DFT results

At the DFT (r2SCAN) level, Zr2B (No. 63) (remark: metallic, and in good metals electrons carry most of the heat) shows a bulk/shear modulus ratio of 1.57, a longitudinal acoustic velocity of 5.96 km/s, a shear sound velocity of 3.50 km/s, an average speed of sound of 3.88 km/s, a Debye temperature of 451 K and a minimum lattice contribution to the thermal conductivity of 1.1 W/mK. At the DFT (r2SCAN) level, Nb5Mo4Fe (No. 123) (remark: metallic, and in good metals electrons carry most of the heat) shows a bulk/shear modulus ratio of 2.92, a longitudinal acoustic velocity of 5.77 km/s, a shear sound velocity of 2.80 km/s, an average speed of sound of 3.14 km/s, a Debye temperature of 369 K and a minimum lattice contribution to the thermal conductivity of 0.98 W/mK. According to DFT (r2SCAN), SrAl2Si2O8 (No. 15) has a bulk/shear modulus ratio of 2.89, a longitudinal acoustic velocity of 6.60 km/s, a shear sound velocity of 3.21 km/s, an average speed of sound of 3.60 km/s, a Debye temperature of 450 K and a minimum lattice contribution to the thermal conductivity of 1.3 W/mK. At the r²SCAN+rVV10 level, C36H44 (No. 2) shows a bulk/shear modulus ratio of 2.05, a longitudinal acoustic velocity of 4.34 km/s, a shear sound velocity of 2.36 km/s, an average speed of sound of 2.63 km/s, a Debye temperature of 393 K and a minimum lattice contribution to the thermal conductivity of 1.3 W/mK. At the DFT (r2SCAN) level, Sc3HfCu4 (R-3m) (remark: metallic, and in good metals electrons carry most of the heat) shows a bulk/shear modulus ratio of 2.29, a longitudinal acoustic velocity of 4.91 km/s, a shear sound velocity of 2.58 km/s, an average speed of sound of 2.88 km/s, a Debye temperature of 335 K and a minimum lattice contribution to the thermal conductivity of 0.85 W/mK. At the DFT (r2SCAN) level, AgCu4(AsO4)3 (No. 15) shows a bulk/shear modulus ratio of 2.47, a longitudinal acoustic velocity of 5.11 km/s, a shear sound velocity of 2.62 km/s, an average speed of sound of 2.94 km/s, a Debye temperature of 380 K and a minimum lattice contribution to the thermal conductivity of 1.1 W/mK. According to r²SCAN+U, Mn2(SO4)3 (No. 14) has a bulk/shear modulus ratio of 1.71, a longitudinal acoustic velocity of 5.67 km/s, a shear sound velocity of 3.25 km/s, an average speed of sound of 3.61 km/s, a Debye temperature of 468 K and a minimum lattice contribution to the thermal conductivity of 1.3 W/mK. According to DFT (r2SCAN), Hf6Pd7Al16 (Fm-3m) (remark: metallic, and in good metals electrons carry most of the heat) has a bulk/shear modulus ratio of 1.62, a longitudinal acoustic velocity of 5.72 km/s, a shear sound velocity of 3.32 km/s, an average speed of sound of 3.69 km/s, a Debye temperature of 435 K and a minimum lattice contribution to the thermal conductivity of 1.1 W/mK. According to DFT (r2SCAN), BaBeSiO4 (Cm) has a bulk/shear modulus ratio of 2.85, a longitudinal acoustic velocity of 5.84 km/s, a shear sound velocity of 2.86 km/s, an average speed of sound of 3.21 km/s, a Debye temperature of 400 K and a minimum lattice contribution to the thermal conductivity of 1.1 W/mK. At the DFT (r2SCAN) level, Ti2CoB2 (No. 65) (remark: metallic, and in good metals electrons carry most of the heat) shows a bulk/shear modulus ratio of 1.27, a longitudinal acoustic velocity of 8.75 km/s, a shear sound velocity of 5.42 km/s, an average speed of sound of 5.98 km/s, a Debye temperature of 814 K and a minimum lattice contribution to the thermal conductivity of 2.3 W/mK. At the DFT (r2SCAN) level, Sr2Ca3Ga5Si5 (No. 187) (remark: metallic, and in good metals electrons carry most of the heat) shows a bulk/shear modulus ratio of 1.34, a longitudinal acoustic velocity of 5.53 km/s, a shear sound velocity of 3.38 km/s, an average speed of sound of 3.74 km/s, a Debye temperature of 394 K and a minimum lattice contribution to the thermal conductivity of 0.86 W/mK. According to r²SCAN+rVV10, Ga2TeSe2 (Cc) has a bulk/shear modulus ratio of 1.59, a longitudinal acoustic velocity of 3.38 km/s, a shear sound velocity of 1.98 km/s, an average speed of sound of 2.19 km/s, a Debye temperature of 217 K and a minimum lattice contribution to the thermal conductivity of 0.45 W/mK. According to r²SCAN+rVV10, Ba2InGaS5 (No. 36) has a bulk/shear modulus ratio of 2.45, a longitudinal acoustic velocity of 4.06 km/s, a shear sound velocity of 2.09 km/s, an average speed of sound of 2.34 km/s, a Debye temperature of 237 K and a minimum lattice contribution to the thermal conductivity of 0.53 W/mK. According to DFT (r2SCAN), FePt2Cu (No. 139) (remark: metallic, and in good metals electrons carry most of the heat) has a bulk/shear modulus ratio of 2.64, a longitudinal acoustic velocity of 4.64 km/s, a shear sound velocity of 2.33 km/s, an average speed of sound of 2.61 km/s, a Debye temperature of 325 K and a minimum lattice contribution to the thermal conductivity of 0.90 W/mK. At the DFT (r2SCAN) level, SrMgAg (No. 62) (remark: metallic, and in good metals electrons carry most of the heat) shows a bulk/shear modulus ratio of 2.34, a longitudinal acoustic velocity of 3.53 km/s, a shear sound velocity of 1.84 km/s, an average speed of sound of 2.06 km/s, a Debye temperature of 202 K and a minimum lattice contribution to the thermal conductivity of 0.44 W/mK. At the r²SCAN+rVV10 level, ZrTa2Se6 (No. 12) (remark: metallic, and in good metals electrons carry most of the heat) shows a bulk/shear modulus ratio of 1.46, a longitudinal acoustic velocity of 3.25 km/s, a shear sound velocity of 1.95 km/s, an average speed of sound of 2.15 km/s, a Debye temperature of 225 K and a minimum lattice contribution to the thermal conductivity of 0.49 W/mK.